- TaCrSr$_4$O$_8$ (space group Cmmm, orthorhombic): r²SCAN+U average volume per atom 13.9 Å³/atom
- OsHgCs$_2$F$_6$ (space group C2/m, monoclinic): r2SCAN average volume per atom 23.0 Å³/atom
- CrPm$_{16}$Se$_7$O$_{48}$ (space group P$\bar{1}$, triclinic): r2SCAN average volume per atom 13.0 Å³/atom
- CNH$_6$F (space group R3m, rhombohedral), +0.5% equibiaxial strain in (0001): r²SCAN+D3(BJ) average volume per atom 8.2 Å³/atom
- UNiCl$_6$ (space group C2/m, monoclinic): r²SCAN+U+rVV10 average volume per atom 25.2 Å³/atom
- Pd2AuAgSn (space group P3m1): r2SCAN average volume per atom 18.9 Å³/atom
- Au$_4$Cr (space group I4/m, tetragonal): r2SCAN average volume per atom 17.1 Å³/atom
- InLiSb$_4$ (space group F222, orthorhombic): r²SCAN+rVV10 average volume per atom 31.0 Å³/atom
- Fe7Al12 (space group P-1): PBEsol average volume per atom 13.1 Å³/atom
- HfNi2B2 (space group I4/mmm): SevenNet-l3i5 (machine-learned potential) average volume per atom 10.4 Å³/atom
- RhKF$_6$ (space group R$\bar{3}$m, rhombohedral): r2SCAN average volume per atom 14.7 Å³/atom
- PuTl$_2$Te$_2$O$_8$ (space group P$\bar{1}$, triclinic): r²SCAN+rVV10 average volume per atom 17.7 Å³/atom
- Al$_2$Sr$_3$SbO$_9$ (space group P$\bar{3}$m1, trigonal): r2SCAN average volume per atom 11.5 Å³/atom
- ordered Mg$_{0.5}$Hg$_{0.5}$Se (space group I$\bar{4}$2d, tetragonal), uniaxial strain ε = +1% along [001]: r2SCAN average volume per atom 27.9 Å³/atom
- PbCa$_2$SrTe$_4$ (space group P4/mmm, tetragonal): r²SCAN+rVV10 average volume per atom 34.0 Å³/atom
- Zr$_2$HfS$_2$Se$_2$Te$_2$ (space group Cm, monoclinic), +2.4% equibiaxial strain in (001): rVV10 average volume per atom 28.4 Å³/atom
- Mg4HgSeTe4 (space group Imm2): PBEsol average volume per atom 32.2 Å³/atom
- InAu$_5$Mg$_4$ (space group P4/mmm, tetragonal): r2SCAN average volume per atom 18.0 Å³/atom
- Y$_2$TeS$_2$ (space group P$\bar{3}$m1, trigonal): HSE06+D3 average volume per atom 25.2 Å³/atom
- AuSbAs (space group P213): HSE06 average volume per atom 22.6 Å³/atom
- WSnS$_2$Se$_2$ (space group Cm, monoclinic): r²SCAN+rVV10 average volume per atom 22.7 Å³/atom
- CoMoSrP$_2$ (space group I$\bar{4}$m2, tetragonal): r2SCAN average volume per atom 18.5 Å³/atom
- Au$_5$RhBa$_{12}$ (space group C2/m, monoclinic): r²SCAN+rVV10 average volume per atom 47.4 Å³/atom
- CuLa$_3$O$_5$ (space group P3m1, trigonal): r2SCAN average volume per atom 17.3 Å³/atom
- Ga4SbAs3 (space group Cm), +1.5% uniaxial strain along [001]: r2SCAN average volume per atom 24.4 Å³/atom
- Al4P2AsSb (space group P3m1): HSE06 average volume per atom 23.1 Å³/atom
- SnCrF$_7$ (space group P2$_1$/c, monoclinic): r²SCAN+U+rVV10 average volume per atom 11.8 Å³/atom
- Ga$_8$Ba$_8$O$_{19}$ (space group C2/m, monoclinic): r2SCAN average volume per atom 14.9 Å³/atom
- CoP$_2$ (cobalt diphosphide) (space group P2$_1$/c, monoclinic): revTPSS average volume per atom 12.7 Å³/atom
- In5GaAlN7 (space group R3m, no. 160): PBEsol average volume per atom 11.5 Å³/atom
- Al$_2$Co$_6$Y$_3$ (space group Im$\bar{3}$m, cubic): r2SCAN average volume per atom 16.1 Å³/atom
- ZnPt$_4$Y (space group F$\bar{4}$3m, cubic): r2SCAN average volume per atom 17.6 Å³/atom